Calculated properties

Within phonons at Γ and the response to a field (r²SCAN+rVV10), orthorhombic Lu2Se2S [Immm] is found to have an εs (AMSET input) of 15.4 and a ħω_po of 30 meV.
Within phonons at Γ and the response to a field (r²SCAN+rVV10), tetragonal Ga4SnSb2Se [I-42m] (temperature: 600, carriers: electrons, doping: 19) is found to have an εs (AMSET input) of 18.1 and a ħω_po of 24 meV.
Within phonons at Γ and the response to a field (r²SCAN+rVV10), tetragonal Al2BiAs [I-42d] is found to have an εs (AMSET input) of 13.0 and a ħω_po of 38 meV.
trigonal Bi4SnTe7 [P-3m1] was studied in phonons at Γ and the response to a field (r²SCAN+rVV10), where its εs (AMSET input) equals 104.3 and its ħω_po equals 16 meV.